α-quartz GeO₂ (P3₁21), Ge vacancy (V_{Ge}) by PBE0 (remark: v_Ge can rearrange into a lower defect) → metastable (-/0) thermodynamic transition level above the valence band edge 4.10 eV, metastable (2-/-) thermodynamic transition level above the valence band edge 3.73 eV, metastable (3-/2-) thermodynamic transition level above the valence band edge 5.38 eV
ZnTe, P-for-Te substitution paired with a N-for-Te substitution (P_{Te}–N_{Te}) by HSE06 hybrid DFT (remark: a lower state of N_Te–P_Te(-1) may be missing) → metastable (-/0) thermodynamic transition level above the valence band edge 0.36 eV, metastable (-/0) thermodynamic transition level below the conduction band edge 1.88 eV, metastable (2-/-) thermodynamic transition level above the valence band edge 0.26 eV, metastable (2-/-) thermodynamic transition level below the conduction band edge 1.98 eV
zinc-blende CdTe (F-43m), vacancy of Te next to a vacancy of Te by HSE06 hybrid DFT → metastable (0/+) thermodynamic transition level above the valence band edge 0.82 eV, metastable (0/+) thermodynamic transition level below the conduction band edge 0.69 eV
cubic Sc2O3 (Ia-3), vacancy of O next to a vacancy of Sc by HSE06 hybrid DFT → metastable (0/+) thermodynamic transition level above the valence band edge 1.21 eV, metastable (0/+) thermodynamic transition level below the conduction band edge 4.49 eV, metastable (-/0) thermodynamic transition level above the valence band edge 1.35 eV, metastable (-/0) thermodynamic transition level below the conduction band edge 4.35 eV
InP, P vacancy paired with a Sn-for-In substitution (V_{P}–Sn_{In}) by r2SCAN meta-GGA → metastable (+/2+) thermodynamic transition level above the valence band edge 0.60 eV, metastable (0/+) thermodynamic transition level above the valence band edge 0.40 eV
monoclinic HfO₂, Ta-for-Hf substitution paired with a Ca-for-Hf substitution (Ta_{Hf}–Ca_{Hf}) by HSE06 hybrid DFT → metastable (-/0) thermodynamic transition level above the valence band edge 0.69 eV, metastable (-/0) thermodynamic transition level below the conduction band edge 4.99 eV